First-principles data

* Sr2PrCu2GaO7 (space group Ima2): r2SCAN (remark: 4f levels left out) Psp 23.3 μC/cm², ferroelectric switching barrier (upper bound) 45.3 meV/atom, potential-well depth of the polar phase (upper limit) 45.3 meV/atom, intrinsic coercive field Ec (upper bound) 36.2 MV/cm, total-energy difference E(nonpolar reference) − E(polar) 45.3 meV/atom
* cubic RuWTa2 (space group Fm-3m): r2SCAN g(EF) 0.25 per eV per atom
* Nb6CrRh (space group I4/mmm): r2SCAN average Bader volume of Nb 16.5 Å³, average Bader volume of Cr 14.4 Å³, average Bader volume of Rh 20.2 Å³
* monoclinic Co4Ti2HfAs4 (space group Pm): HSE06 calculated VBM–CBM gap 0.00 eV